DFT results

## layered perovskite Ca₃Ti₂O₇, chlorine incorporated on the oxygen sublattice (ClO), 8b (0.2 0.19 0.52), allowed μi giving the lowest defect E_form
r2SCAN with HSE06 band edges results
remark: further charges may be stable
E_f(q = +1, EF = E_VBM): -2.68 eV

## wurtzite GaN (P63mc), interstitial Mo, in the growth that favours it most
r2SCAN with HSE06 band edges results
remark: further charges may be stable
E_f(q = +5, EF = E_VBM): 2.27 eV
E_f(q = +4, EF = E_VBM): 2.22 eV
E_f(q = +3, EF = E_VBM): 2.92 eV
E_f(q = +2, EF = E_VBM): 4.46 eV
E_f(q = +1, EF = E_VBM): 6.91 eV

## Mg₂SnSiAs₄ (I4̄, No. 82), arsenic vacancy (VAs), under the most favorable growth conditions for the defect
r2SCAN+rVV10 with HSE06 band edges results
E_f(q = +3, EF = E_VBM): 1.86 eV
E_f(q = +2, EF = E_VBM): 1.69 eV
E_f(q = +1, EF = E_VBM): 1.52 eV
E_f(q = 0, EF = E_VBM): 2.31 eV
E_f(q = -1, EF = E_VBM): 3.36 eV

## Ba₂MgAs₂ (Cmc2₁, No. 36), oxygen incorporated on the arsenic sublattice (OAs), lattice site 4a (0 0.17 0.71), growth environment most favourable for its incorporation
r2SCAN+rVV10 with HSE06 band edges results
E_f(q = +1, EF = E_VBM): 0.94 eV
E_f(q = 0, EF = E_VBM): 2.20 eV
E_f(q = -1, EF = E_VBM): 3.85 eV
E_f(q = -2, EF = E_VBM): 5.47 eV

## CaGe4O9 (C2), La on Ca's site, in the growth that favours it most
r2SCAN with HSE06 band edges results
E_f(q = +1, EF = E_VBM): -3.65 eV
E_f(q = -1, EF = E_VBM): 5.27 eV

## Zn₃BeSe₄ (P4̄3m, No. 215), beryllium vacancy (VBe), under the most favorable growth conditions for the defect
r2SCAN with HSE06 band edges results
E_f(q = +2, EF = E_VBM): 1.78 eV
E_f(q = -1, EF = E_VBM): 2.39 eV
E_f(q = -2, EF = E_VBM): 3.42 eV

## Ba₃(BO₃)P (P6₃/mmc, No. 194), oxygen vacancy (VO), under the most favorable growth conditions for the defect
r2SCAN with HSE06 band edges results
remark: further charges may be stable
E_f(q = +2, EF = E_VBM): 0.20 eV
E_f(q = +1, EF = E_VBM): 0.32 eV
E_f(q = 0, EF = E_VBM): 1.17 eV

## SrTiO₃ (strontium titanium trioxide) (P4mm, No. 99), fluorine incorporated on the oxygen sublattice (FO), 1b (0.5 0.5 0.02), allowed μi giving the lowest defect E_form
r2SCAN with HSE06 band edges results
remark: By its imaginary polar vibration the perfect crystal would distort at 0 K, and these numbers are for the undistorted form
E_f(q = +1, EF = E_VBM): -3.19 eV
E_f(q = 0, EF = E_VBM): 0.17 eV

## Mg₃N₂ (trimagnesium dinitride) (Ia3̄, No. 206), lithium incorporated on the magnesium sublattice (LiMg), under the most favorable growth conditions for the defect
r2SCAN with HSE06 band edges results
remark: further charges may be stable
E_f(q = 0, EF = E_VBM): 1.93 eV
E_f(q = -1, EF = E_VBM): 2.80 eV

## SnB4O7 (Pmn21), Sn vacancy, in the growth that favours it most
r2SCAN with HSE06 band edges results
remark: further charges may be stable
E_f(q = -1, EF = E_VBM): 3.50 eV
E_f(q = -2, EF = E_VBM): 4.72 eV

## C17H16N2 (P-1), C vacancy, site 2i at 0.15 0.85 0.67, in equilibrium with the phases into which the crystal would decompose
r2SCAN+rVV10 with HSE06 band edges results
E_f(q = 0, EF = E_VBM): 0.72 eV
E_f(q = -1, EF = E_VBM): 3.97 eV

## Zr₃O₃N₂ (Cm, No. 8), oxygen vacancy (VO), lattice site 2a (0.9 0 0.55), growth environment most favourable for its incorporation
r2SCAN with HSE06 band edges results
remark: further charges may be stable
E_f(q = +2, EF = E_VBM): -2.83 eV
E_f(q = 0, EF = E_VBM): 2.27 eV